First-principles data

We ran r2SCAN on orthorhombic ZrAuZn [Immm] and found that its mean Zr Bader volume is 14.7 Å3, its mean Au Bader volume is 23.1 Å3 and its mean Zn Bader volume is 14.8 Å3.
When orthorhombic Ag3NbSeTe3 [Ima2] is calculated with MACE-MPA-0 (machine-learned potential), the E_f is -0.33 eV per atom.
We ran r2SCAN+U shifted to the HSE06 gap on triclinic ZnVP2O7 [P-1] and found that its computed absorption onset energy minus bandgap is 1.27 eV, its absorption threshold for vertical transitions at α = 10 μm⁻¹ is 7.40 eV, its direct absorption coefficient at 589 nm is 0.00 per μm and its maximum theoretical PV efficiency for a 0.5-micrometer-thick absorber (direct absorption only) is 1.4 %.
When HfZr2N3 [P-3m1] is calculated with r2SCAN, the abs(CQ) for Zr is 1.72 MHz and the highest Zr NQR frequency is 0.515 MHz.
We ran r2SCAN on monoclinic Cu2Al2Se3S [C2] and found that its second-order elastic constant C11 is 120 GPa, its second-order elastic constant C12 is 62.1 GPa, its second-order elastic constant C13 is 47.0 GPa, its second-order elastic constant C22 is 102 GPa, its second-order elastic constant C23 is 60.7 GPa and its second-order elastic constant C33 is 120 GPa.
When cubic HfSnF6 [Fm-3m] is calculated with r2SCAN, the shear modulus G is 14.2 GPa, the elastic modulus (E) is 39.2 GPa, the Poisson's ratio is 0.38, the crystallographic density Dx is 4.00 g/cm3, the bulk modulus B is 54.6 GPa and the universal anisotropic index is 16.
We ran r2SCAN on orthorhombic Ti4Mo3Ir [Pmmm] and found that its V/N is 15.4 A^3/atom.
When Hf3Cu4Ga4 [Immm] is calculated with r2SCAN, the Hf 5d PDOS at EF (states/eV/Hf atom) is 0.56, the Cu 3d PDOS at EF (states/eV/Cu atom) is 0.11, the Ga 4s PDOS at EF (states/eV/Ga atom) is 0.014 and the Ga 4p PDOS at EF (states/eV/Ga atom) is 0.21.
When hexagonal CrH [P63/mmc] is calculated with r2SCAN+rVV10, the V/N is 7.7 A^3/atom.
We ran r2SCAN on orthorhombic La2Co5Ga4 [Fmmm] and found that its magnetic moment is 0.33 μB per atom.
We ran rVV10 on monoclinic Mg4Se2IBr3 [Cm] and found that its V/N is 25.9 A^3/atom.
When valence-band holes in trigonal MgCdTe2 [P3m1] is calculated with r2SCAN + spin-orbit coupling, the S at carrier concentration 1e+18 cm⁻³ and T = 300 K is 436 μV/K, the S at carrier concentration 1e+19 cm⁻³ and T = 300 K is 249 μV/K, the S at carrier concentration 1e+20 cm⁻³ and T = 300 K is 120 μV/K and the S at carrier concentration 1e+21 cm⁻³ and T = 300 K is 33 μV/K.
We ran r2SCAN+rVV10 with HSE06 band edges on Sn (100) on a K3As (0001) substrate (remark: this method failed a lab check: a barrier's change between two metals on one substrate) and found that its n-type Schottky barrier height is -0.493 eV and its p-type Schottky barrier height is 1.22 eV.
Experimentally, VN (cubic, Fm-3m) at ambient pressure has a density of 6.11 g/cm³. Experimentally, VN (fcc, Fm-3m) at ambient pressure has a = 4.137 Å. We ran r2SCAN on rock salt VN (at 4 GPa) and found that its length of lattice vector a is 4.090 Å, its crystallographic density Dx is 6.305 g/cm3, its ⟨dNN⟩ is 2.045 Å, its shortest N–neighbor distance in the first coordination shell is 2.045 Å, its longest N bond length in the first coordination shell is 2.045 Å and its volume change is -1.163 %.
We ran r2SCAN on TaNiIrAl [F-43m] and found that its reflectance at a wavelength of 450 nm is 39 %, its reflectance at a wavelength of 550 nm is 49 %, its reflectance at a wavelength of 633 nm is 53 % and its reflectance at a wavelength of 650 nm is 52 %.
When cubic TaFe4Hg [F-43m] (keeping the TaFe4Zn lattice) is calculated with LDA, the magnetic moment is 0.82 μB per atom.
When orthorhombic Mg3ZnO4 [Pmmm] is calculated with TASK, the computed band gap Eg is 4.95 eV.
We ran r2SCAN+rVV10 on the (310) surface of Pd3Pb2Sb [Cmc21] and found that its WF is 4.23 eV.
When Sr6Mg2N [Fm-3m] is calculated with r2SCAN, the magnetic moment is 0.13 μB per atom.
When trigonal KGaGeO4 [P31c] is calculated with r2SCAN shifted to the HSE06 gap, the absorption threshold for vertical transitions at α = 1 μm⁻¹ is 5.57 eV, the computed absorption onset energy minus bandgap is 0.46 eV, the absorption threshold for vertical transitions at α = 10 μm⁻¹ is 5.97 eV, the direct absorption coefficient at 589 nm is 0.00 per μm and the maximum theoretical PV efficiency for a 0.5-micrometer-thick absorber (direct absorption only) is 0.0 %.
When rhombohedral SrLa2Co [R-3m] is calculated with r2SCAN, the V/N is 37.2 A^3/atom.
When the Pd7Se4 (010)/TiO2 (101) (I41/amd) interface is calculated with r2SCAN+rVV10, the closest atomic contact across the interface is 2.18 Å.
We ran r2SCAN on Y5PtAg4 [P4/mmm] and found that its spectral width of the hyperbolic regime is 0.00 eV and its average imaginary part of the interband relative permittivity (800–2500 nm) is 26.
We ran r2SCAN+rVV10 on trigonal PtHfS4 [P-3m1] and found that its crystallographic density Dx is 6.73 g/cm3, its energy above the convex hull of competing phases is 7 meV/atom and its E_coh per atom is 5.30 eV per atom.
When monoclinic Pu2Cl3F [C2/m] is calculated with r2SCAN+rVV10, the magnetization is 0.95 T.
We ran r2SCAN on tetragonal AgCNH2S2 [I-42d] and found that its shear modulus G is 15.3 GPa, its elastic modulus (E) is 40.0 GPa, its Poisson's ratio is 0.31, its crystallographic density Dx is 3.40 g/cm3, its bulk modulus B is 33.0 GPa and its universal anisotropic index is 1.0.
When rhombohedral Na3Ag2Cl6 [R-3m] is calculated with r2SCAN+rVV10, the minimum silver–chlorine bond distance d_min is 2.55 Å and the minimum sodium–chlorine bond distance d_min is 2.77 Å.
When GaZr6N4 [Cmcm] is calculated with r2SCAN, the Drude plasma frequency calculated with r2SCAN is 3.57 eV, the electrical resistivity of a square nanowire 8 nm wide at room temperature (r2SCAN) is 49.7 μΩ-cm, the ρph(77 K) from Ziman's formula with r2SCAN is 6.47 μΩ-cm, the τ_Drude (300 K, r2SCAN) is 6.4 fs, the phonon-limited (1/ρ)(dρ/dT) at room temperature from r2SCAN is 0.412 % per K and the resistivity anisotropy ρ_max/ρ_min is 2.83.
When Ti3NbGa2N2 [P3m1] is calculated with r2SCAN, the 4p orbital population per Ga atom (occupied states) is 2.2, the band center ε_4p − EF of occupied Ga states is -3.15 eV, the 2p orbital population per N atom (occupied states) is 4.1 and the band center ε_2p − EF of occupied N states is -5.92 eV.
When rhombohedral SrRu2O8 [R-3] is calculated with HSE06, the electron band mass is 7.50 m_0.
When tetragonal AgSnSeF [P4/nmm] is calculated with r2SCAN, the formation energy relative to the convex hull is 88 meV/atom, the E_coh per atom is 3.37 eV per atom, the crystallographic density Dx is 6.90 g/cm3 and the ΔEf with SOC is -0.975 eV per atom.
When orthorhombic Sr2Sn [Pnma] (at 600 kelvin) is calculated with r2SCAN, the phonon thermal conductivity is 0.59 W/(m·K), the isotopically pure lattice thermal conductivity is 0.59 W/(m·K), the lattice thermal conductivity κL for 100 nm grains is 0.53 W/(m·K), the lattice component of thermal diffusivity is 0.55 mm²/s, the isochoric volumetric heat capacity is 1.08 MJ/(m³ K) and the heat-capacity-weighted mean anharmonic linewidth relative to frequency (%) is 4.6.